Ga3BAs3Sb in Cm | PBEsol | unit-cell volume: 348.3 Å³ | number of formula units Z: 2 | volume per atom: 21.77 Å³
Ca2Ti3O8 in C2/m | HSEsol | unit-cell volume: 311.0 Å³ | number of formula units Z: 2 | volume per atom: 11.96 Å³
RbLiMg3O4 in Cm | HSE06 | unit-cell volume (Z = 2): 228.2 Å³ | volume per atom: 12.68 Å³
PZO in R-3c | r2SCAN | unit-cell volume (hexagonal axes): 424.8 Å³ | number of formula units Z: 6 | volume per atom: 14.16 Å³
CaTl2As2 in P63/mmc | PET-OMat-S (machine-learned potential) | unit-cell volume (Z = 2): 295.3 Å³
Zr2N2O in I4/mmm | HSE06 | unit-cell volume: 176.1 Å³ | number of formula units Z: 2
In2AlGaS6 in R3 | PBEsol | unit-cell volume (hexagonal axes): 591.2 Å³ | number of formula units Z: 3
AuPd2Zn in P4/mmm | optB88-vdW | unit-cell volume: 62.61 Å³ | number of formula units Z: 1 | volume per atom: 15.65 Å³
InNi5 in P-62m | MACE-MPA-0 (machine-learned potential) | unit-cell volume: 74.38 Å³ | number of formula units Z: 1
ZnAl2GeO6 in R3 | SevenNet-l3i5+D3(BJ) (machine-learned potential) | unit-cell volume (hexagonal axes): 277.6 Å³ | number of atoms in the cell: 30
anti-CdI2-type silver(I) oxide | PET-MAD-S 1.6 (machine-learned potential) | unit-cell volume (3 atoms): 42.49 Å³
BaNiBr6 in R-3m | r2SCAN+rVV10 | unit-cell volume (hexagonal axes, Z = 3): 675.0 Å³
CdSb2 in Pna2_1 | r2SCAN | unit-cell volume (Z = 4): 432.1 Å³
Hg3STe2 in C2 | HSE06 | unit-cell volume: 384.8 Å³ | number of atoms in the cell: 12
ScGaAlN3 in P3m1 | PW91 | unit-cell volume (Z = 1): 59.52 Å³
CdHgS2 in P3m1 | Stillinger-Weber (force field) | unit-cell volume: 99.94 Å³ | number of atoms in the cell: 4
ScNiCuAl in F-43m | mBEEF | unit-cell volume (Z = 4): 226.1 Å³
lanthanum orthoferrite in Imma | HSE06 | unit-cell volume: 243.6 Å³ | number of atoms in the cell: 20
gamma-silicon nitride in Fd-3m | RPBE | unit-cell volume (56 atoms): 479.4 Å³ | volume per atom: 8.561 Å³
RbHfNOF6 in P3m1 | r2SCAN+rVV10 | unit-cell volume (10 atoms): 151.9 Å³ | volume per atom: 15.19 Å³
MgAgSeSO6 in Cm | r2SCAN | unit-cell volume: 283.6 Å³ | number of atoms in the cell: 20 | volume per atom: 14.18 Å³
CaSn2ZnO4 in Imm2 | rev-vdW-DF2 | unit-cell volume (Z = 2): 269.8 Å³
Ag3BiTe4 in I-42m | r2SCAN | unit-cell volume: 543.4 Å³ | number of formula units Z: 2
Ca5Rh2 in C2/c | r2SCAN | unit-cell volume (Z = 4): 785.4 Å³